Computed values

DFT (r2SCAN) gives the potassium copper manganese selenide KCuMnSe3 in P2_1/m a plasma energy of 1.70 eV, a √⟨v_F²⟩ of 2.67 ×10⁵ m/s, a product of electrical resistivity ρ and carrier mean free path λ of 51.0 ×10⁻¹⁶ Ω m², a lowest plasma frequency ωp of 0.52 eV, a largest intraband plasma frequency of 2.43 eV and an electrical resistivity times electron mean free path (ρ·λ) for transport along the best axis of 25.7 ×10⁻¹⁶ Ω m². hybrid DFT (HSE06) predicts that Sn on In's site in In2MoO4(TeO3)2 in P21/c (site 4e at 0.18 0.74 0.13) has a (+1/0) donor level above the valence band of 3.18 eV, a donor ionization energy (+1/0) of 0.74 eV, an acceptor ionization energy (0/-1) of 3.58 eV and a (0/-1) acceptor level below the conduction band of 0.34 eV.